PBEsol+DMFT run on CoCu₃Se₄ in P4̄3m, No. 215 finished: γ = 30.528 mJ/(mol K²)
PBEsol+DMFT run on Mo4SiCN2 in Pmm2 finished: γ = 9.824 mJ/(mol K²)
r2SCAN run on AgPt₆Pd in Amm2, No. 38 finished: energy above the hull (EAH) = 69 meV atom⁻¹, cohesive energy Ec = 5.10 eV atom⁻¹, total density of states (TDOS) at EF = 1.47 per eV per atom, band-structure Sommerfeld coefficient γ_band = 27.68 mJ/(mol K²), crystallographic density Dx = 18.55 g cm⁻³, E_form (SOC) = 0.032 eV atom⁻¹
PBEsol+DMFT run on FeZr₂Si₂ in P4/mbm, No. 127 finished: γ = 9.670 mJ/(mol K²)
r2SCAN run on CaCoNiP2 in I-4m2 finished: energy above the hull (EAH) = 8 meV atom⁻¹, cohesive energy Ec = 4.53 eV atom⁻¹, total density of states (TDOS) at EF = 0.27 per eV per atom, band-structure Sommerfeld coefficient γ_band = 3.15 mJ/(mol K²), crystallographic density Dx = 5.19 g cm⁻³
r²SCAN+rVV10 run on a-Ga₀.₂₂Te₀.₂₁Se₀.₂₇S₀.₃ (remark: a learned potential made the glass) finished: vibrational entropy at 300 K = 4.61 k_B per atom, zero-point energy = 30.8 meV atom⁻¹
PBEsol+DMFT run on Ru₃As₂ in P3̄m1, No. 164 finished: γ = 8.860 mJ/(mol K²)
r2SCAN run on ZnAgTi in P4/nmm, No. 129 finished: energy above the hull (EAH) = 68 meV atom⁻¹, cohesive energy Ec = 3.12 eV atom⁻¹, total density of states (TDOS) at EF = 0.40 per eV per atom, band-structure Sommerfeld coefficient γ_band = 2.82 mJ/(mol K²), crystallographic density Dx = 7.58 g cm⁻³
r2SCAN run on Fe3Pd4Cu2 in C2/m finished: energy above the hull (EAH) = 63 meV atom⁻¹, cohesive energy Ec = 4.33 eV atom⁻¹, total density of states (TDOS) at EF = 0.53 per eV per atom, band-structure Sommerfeld coefficient γ_band = 11.34 mJ/(mol K²), crystallographic density Dx = 9.90 g cm⁻³
PBEsol+DMFT run on CuAg₃Br₈ in R3̄m, No. 166 finished: γ = 13.24 mJ/(mol K²)
r2SCAN run on Fe₆Nb₇B₈ in P6/m, No. 175 finished: energy above the hull (EAH) = 65 meV atom⁻¹, cohesive energy Ec = 6.37 eV atom⁻¹, total density of states (TDOS) at EF = 0.31 per eV per atom, band-structure Sommerfeld coefficient γ_band = 15.3 mJ/(mol K²), crystallographic density Dx = 7.78 g cm⁻³
PBEsol+DMFT run on HfZr2CoNi2Al3 in Amm2, +1% biaxial strain in the (001) plane finished: γ = 16.110 mJ/(mol K²)
r2SCAN run on WBa₂N₃ in P1̄, No. 2 finished: heat capacity at constant volume (50 K) = 42.6 J/(mol K), heat capacity at constant volume (100 K) = 76.8 J/(mol K), heat capacity at constant volume (200 K) = 108.0 J/(mol K), heat capacity at constant volume (298 K) = 123.6 J/(mol K), heat capacity at constant volume (600 K) = 141.0 J/(mol K), heat capacity at constant volume (1000 K) = 146.4 J/(mol K)
PBEsol+DMFT run on Ga₅FeOs₄ in P4/mmm, No. 123, (110) plane strained biaxially by +0.8% finished: γ = 30.20 mJ/(mol K²)
r2SCAN run on MnTaZr in Imma, No. 74 finished: energy above the hull (EAH) = 41 meV atom⁻¹, cohesive energy Ec = 5.67 eV atom⁻¹, total density of states (TDOS) at EF = 0.55 per eV per atom, band-structure Sommerfeld coefficient γ_band = 3.90 mJ/(mol K²), crystallographic density Dx = 9.98 g cm⁻³, E_form (SOC) = -0.052 eV atom⁻¹
r2SCAN run on Zn₃Cu₂Zr in P6/mmm, No. 191 finished: energy above the hull (EAH) = 2 meV atom⁻¹, cohesive energy Ec = 3.22 eV atom⁻¹, total density of states (TDOS) at EF = 0.31 per eV per atom, band-structure Sommerfeld coefficient γ_band = 4.32 mJ/(mol K²), crystallographic density Dx = 7.91 g cm⁻³
r2SCAN run on AlMn₅Sc₂B₂ in P4/mbm, No. 127 finished: energy above the hull (EAH) = 63 meV atom⁻¹, cohesive energy Ec = 4.35 eV atom⁻¹, total density of states (TDOS) at EF = 0.55 per eV per atom, band-structure Sommerfeld coefficient γ_band = 12.9 mJ/(mol K²), crystallographic density Dx = 5.29 g cm⁻³
r2SCAN run on SnGaTi₆ in Amm2, No. 38 finished: energy above the hull (EAH) = 21 meV atom⁻¹, cohesive energy Ec = 4.60 eV atom⁻¹, total density of states (TDOS) at EF = 0.88 per eV per atom, band-structure Sommerfeld coefficient γ_band = 16.48 mJ/(mol K²), crystallographic density Dx = 5.72 g cm⁻³, E_form (SOC) = -0.324 eV atom⁻¹
r2SCAN run on Sn₂Ga₃AuCa₃ in P6̄2m, No. 189 finished: energy above the hull (EAH) = 64 meV atom⁻¹, cohesive energy Ec = 3.35 eV atom⁻¹, total density of states (TDOS) at EF = 0.19 per eV per atom, band-structure Sommerfeld coefficient γ_band = 4.05 mJ/(mol K²), crystallographic density Dx = 6.07 g cm⁻³, E_form (SOC) = -0.609 eV atom⁻¹
PBEsol+DMFT run on IrCoAl2 in Fm-3m finished: γ = 6.296 mJ/(mol K²)
r2SCAN run on Ni₃Si₂ in Cmcm, No. 63 finished: energy above the hull (EAH) = 3 meV atom⁻¹, cohesive energy Ec = 5.16 eV atom⁻¹, total density of states (TDOS) at EF = 0.29 per eV per atom, band-structure Sommerfeld coefficient γ_band = 3.45 mJ/(mol K²), crystallographic density Dx = 6.94 g cm⁻³ [expt.: Ni3Si2 (Cmc21): density = 6.72 g/cm³ (X-ray)]
r2SCAN run on In₂Ir₂RhY₃Ge in Amm2, No. 38 finished: energy above the hull (EAH) = 30 meV atom⁻¹, cohesive energy Ec = 5.39 eV atom⁻¹, total density of states (TDOS) at EF = 0.62 per eV per atom, band-structure Sommerfeld coefficient γ_band = 13.05 mJ/(mol K²), crystallographic density Dx = 9.58 g cm⁻³, E_form (SOC) = -0.854 eV atom⁻¹
r2SCAN run on Au₃RhSc₄ in Pmmm, No. 47 finished: energy above the hull (EAH) = 29 meV atom⁻¹, cohesive energy Ec = 4.86 eV atom⁻¹, total density of states (TDOS) at EF = 0.65 per eV per atom, band-structure Sommerfeld coefficient γ_band = 12.16 mJ/(mol K²), crystallographic density Dx = 9.70 g cm⁻³, E_form (SOC) = -0.910 eV atom⁻¹
r2SCAN run on Ni₅Ca₂B₄ in C2/m, No. 12 finished: energy above the hull (EAH) = 37 meV atom⁻¹, cohesive energy Ec = 5.10 eV atom⁻¹, total density of states (TDOS) at EF = 0.39 per eV per atom, band-structure Sommerfeld coefficient γ_band = 10.2 mJ/(mol K²), crystallographic density Dx = 5.28 g cm⁻³
r2SCAN run on TiSiN₂O in Cc, No. 9 finished: lowest ω_opt(Γ) (< 0 if imaginary) = 150.5 cm-1, mean linear expansion coefficient α at 300 K = -1.611 ppm/°C, thermodynamic Grüneisen parameter γth at 300 K = -0.285, Cp (300 K) = 78.20 J/(mol K), entropy at 298.15 K = 68.10 J/(mol K)
PBEsol+DMFT run on NbZnCd2 in P4/mmm finished: γ = 4.280 mJ/(mol K²)
r2SCAN run on GaInCu in P4₂/mmc, No. 131 finished: energy above the hull (EAH) = 50 meV atom⁻¹, cohesive energy Ec = 3.08 eV atom⁻¹, total density of states (TDOS) at EF = 0.31 per eV per atom, band-structure Sommerfeld coefficient γ_band = 2.19 mJ/(mol K²), crystallographic density Dx = 7.45 g cm⁻³
r2SCAN run on Ag₂MgY₃ in P4/mmm, No. 123 finished: energy above the hull (EAH) = 9 meV atom⁻¹, cohesive energy Ec = 3.55 eV atom⁻¹, total density of states (TDOS) at EF = 0.77 per eV per atom, band-structure Sommerfeld coefficient γ_band = 10.92 mJ/(mol K²), crystallographic density Dx = 5.58 g cm⁻³
r2SCAN run on MnAg₂S₃ in Cc, No. 9 finished: heat capacity at constant volume (50 K) = 57.0 J/(mol K), heat capacity at constant volume (100 K) = 95.4 J/(mol K), heat capacity at constant volume (200 K) = 129.0 J/(mol K), heat capacity at constant volume (298 K) = 139.2 J/(mol K), heat capacity at constant volume (600 K) = 147.0 J/(mol K), heat capacity at constant volume (1000 K) = 148.8 J/(mol K)
r²SCAN+rVV10 run on MnAgTe₃ in C2/c, No. 15 finished: energy above the hull (EAH) = 69 meV atom⁻¹, cohesive energy Ec = 3.03 eV atom⁻¹, total density of states (TDOS) at EF = 0.41 per eV per atom, band-structure Sommerfeld coefficient γ_band = 4.90 mJ/(mol K²), crystallographic density Dx = 6.70 g cm⁻³, E_form (SOC) = -0.199 eV atom⁻¹
r²SCAN+rVV10 run on BiPdSr in P6₃/mmc, No. 194 finished: energy above the hull (EAH) = 41 meV atom⁻¹, cohesive energy Ec = 3.77 eV atom⁻¹, total density of states (TDOS) at EF = 0.90 per eV per atom, band-structure Sommerfeld coefficient γ_band = 6.36 mJ/(mol K²), crystallographic density Dx = 7.88 g cm⁻³, E_form (SOC) = -0.774 eV atom⁻¹
r2SCAN run on Sc4SiN2S in P-6m2 finished: energy above the hull (EAH) = 117 meV atom⁻¹, cohesive energy Ec = 5.89 eV atom⁻¹, total density of states (TDOS) at EF = 0.28 per eV per atom, band-structure Sommerfeld coefficient γ_band = 5.36 mJ/(mol K²), crystallographic density Dx = 3.77 g cm⁻³